DFT results

We ran SevenNet-0 (machine-learned potential) on TiAuZn₂ (P4/mmm) and found that its volume of the conventional unit cell (4 atoms) is 63.77 Å³ and its volume per atom is 15.94 Å³. When Nd₂MnIr₄As₃ (P-4m2) is calculated with SevenNet-l3i5 (machine-learned potential) (remark: doubtful: it relaxed to a cell whose proportions differ from the given one's by over 8%), the volume of the conventional unit cell (10 atoms) is 185.2 Å³. We ran r²SCAN+rVV10 on CsAcO₂ (P-3m1) and found that its volume of the conventional unit cell (Z = 2) is 186.9 Å³. We ran r²SCAN+rVV10 on La₃₂NTe₂₃ (I-4) and found that its volume of the conventional unit cell (Z = 2) is 3484 Å³. When Nb₄CoNi₃Si₄ (Pm) is calculated with MACE-MPA-0 (machine-learned potential), the volume of the conventional unit cell (Z = 1) is 163.2 Å³ and the volume per atom is 13.60 Å³. When WMo3Se2Te6 (P3m1) is calculated with r²SCAN+rVV10, the volume of the conventional unit cell is 292.1 Å³ and the number of atoms in the cell is 12. When chalcopyrite lithium indium telluride is calculated with DFT (PBE), the volume of the conventional unit cell (Z = 4) is 543.0 Å³. When Cd₄S₃O (Pm-3m) is calculated with DFT (LDA), the volume of the conventional unit cell is 140.1 Å³ and the number of formula units Z is 1.